DFT results

At the r²SCAN level, YThB2N2 in C2/m shows a crystal density of 8.09 g/cc, an energy relative to the most stable decomposition products of 33 meV per atom, a cohesive energy per atom of 6.71 eV per atom and a total density of states (TDOS) at EF of 0.17 per eV per atom.